compound; symmetry; method; remark; result
ScPb2NbO6; No. 25; DFT (PBEsol); -; unit cell volume (10 atoms) 136.4 Å³
Ti5Ni3; No. 140; r2SCAN meta-GGA; -; unit cell volume (32 atoms) 458.2 Å³
Ga2PN; No. 115; r2SCAN+D4; -; "unit cell volume 61.28 Å³; number of atoms in the cell 4"
URhSi5; P4/mmm; DFT-LDA; -; "unit cell volume 107.1 Å³; number of formula units Z 1"
YGaBAs3; No. 20; DFT (PBEsol); -; "unit cell volume (Z = 4) 510.0 Å³; volume per atom 21.25 Å³"
LaAlN2; No. 19; r2SCAN meta-GGA; -; "unit cell volume 223.0 Å³; number of atoms in the cell 16; volume per atom 13.94 Å³"
CaZn2P2; No. 164; SCAN; -; "unit cell volume (5 atoms) 94.30 Å³; volume per atom 18.86 Å³"
MnO; No. 131; RPBE+U; "not the ground state; doubtful"; "unit cell volume 58.21 Å³; number of atoms in the cell 4; volume per atom 14.55 Å³"
CsBaBr3; R3c; r2SCAN+rVV10; -; "unit cell volume (hexagonal axes, 30 atoms) 1366 Å³; volume per atom 45.54 Å³"
WSSe; R3m; GFN1-xTB (tight binding); -; unit cell volume (hexagonal axes, 9 atoms) 159.1 Å³
Al2Tl2TeSe3; P3m1; r2SCAN meta-GGA; -; "unit cell volume (8 atoms) 202.5 Å³; volume per atom 25.31 Å³"
SbAl6P7; No. 160; MACE-MPA-0 (machine-learned potential); -; "unit cell volume (hexagonal axes) 915.9 Å³; number of atoms in the cell 42"